First-principles data

Crystal  Symmetry  System  Theory  Seebeck coefficient at 600 K and a carrier concentration of 1e+18 cm⁻³ [μV/K]  Seebeck coefficient at 600 K and a carrier concentration of 1e+19 cm⁻³ [μV/K]  Seebeck coefficient at 600 K and a carrier concentration of 1e+20 cm⁻³ [μV/K]
Cu2InAlSe4  I-4, No. 82  electrons  HSE06 + SOC  -334  -155  -49